* LaScMg4 in F-43m: DFT (r2SCAN) cell volume 619.4 Å³, number of formula units Z 4
* NaLaTa2O6 in Fm-3m: DFT (r2SCAN) cell volume (40 atoms) 513.8 Å³, volume per atom 12.84 Å³
* Y3Sc2SiTe5 in C2/m: MACE-MPA-0 (machine-learned potential) cell volume (22 atoms) 659.0 Å³, volume per atom 29.95 Å³
* WRu4Al3 in I4/mmm: MACE-MPA-0 (machine-learned potential) cell volume (Z = 2) 223.9 Å³
* SiH3I in P21/c: r²SCAN+rVV10 cell volume (Z = 4) 379.4 Å³, volume per atom 18.97 Å³
* Cd2Hg3Te5 in R3m: Stillinger-Weber (force field) cell volume (hexagonal axes, 30 atoms) 1014 Å³
* BaTm2CuO5 in Pnma: r²SCAN+D4 cell volume (Z = 4) 469.8 Å³, volume per atom 13.05 Å³
* MnSiO3 in R-3: rigid-ion Morse (force field) cell volume (hexagonal axes) 295.4 Å³, number of atoms in the cell 30
* Ta3VS8 in P3m1: PBE+D3(BJ) cell volume (12 atoms) 215.0 Å³
* WMoSe4 in P-6m2: r²SCAN+rVV10 cell volume 124.0 Å³, number of formula units Z 1
* La2CuAl in Pmm2: DFT-PBEsol cell volume 94.51 Å³, number of atoms in the cell 4
* Sb2I3Cl3 in R3: r²SCAN+D4 cell volume (hexagonal axes) 962.2 Å³, number of formula units Z 3, volume per atom 40.09 Å³